Computed values

3R-zirconium dichloride, temperature: 600 K / r2SCAN+rVV10 / a-axis phonon thermal conductivity κ_ph: 18 W/m-K / lattice thermal conductivity along the b axis: 18 W/m-K / c-axis lattice thermal conductivity: 0.92 W/m-K